Simulation summary

| Formula | Space group | Method | Remark | Formation energy referenced to the Imm2 phases of W2B3 and W2C3 [meV per atom] |
|---|---|---|---|---|
| W2BC2 | Imm2, #44 | PBEsol | doubtful: the cell and its end members may not have kept one structure | 23.03 |